According to DFT (r2SCAN), Pd3AgSb8 (R-3, No. 148) has a computed E_gap of 0.00 eV.